Task: estimate the DFT-PBE result for KBa₂Au₃ [P-3m1, trigonal].
Answer: net spin moment 0.0 Bohr magnetons per atom

Q: What does r2SCAN+rVV10 give for MgSiTe3 [Fdd2]?
A: The net spin moment is 0.0 Bohr magnetons per atom.

Task: estimate the r2SCAN+rVV10 result for BaAg₂SnTe₄ [I222, orthorhombic].
Answer: net spin moment 0.0 Bohr magnetons per atom

Task: estimate the DFT-r2SCAN result for NaYS₂ [R-3m, rhombohedral].
Answer: net spin moment 0.0 Bohr magnetons per atom

Q: What does DFT-r2SCAN give for Ba₂MgPuO₆ [Fm-3m, cubic] (remark: the magnetic order is undecided)?
A: The net spin moment is 0.0 Bohr magnetons per atom.

Q: What does r2SCAN+rVV10 give for RaHfS₃ [Pnma, orthorhombic]?
A: The net spin moment is 0.0 Bohr magnetons per atom.

Task: estimate the HSEsol result for AgTe3 [Im-3m].
Answer: net spin moment 0.0 Bohr magnetons per atom

Task: estimate the r2SCAN+rVV10 result for Ag₂PdBr₆ [P-31c, trigonal].
Answer: net spin moment 0.0 Bohr magnetons per atom